Within GGA-PBEsol, Nb2BAs in P63/mmc, hexagonal is found to have a ρ_calc of 7.75 g/cm³ and an electronic density of states at the Fermi level N(E_F) of 0.31 per eV per atom.
VCoSi in F-43m was studied in LDA, where its conduction-band effective mass equals 0.30 m_e.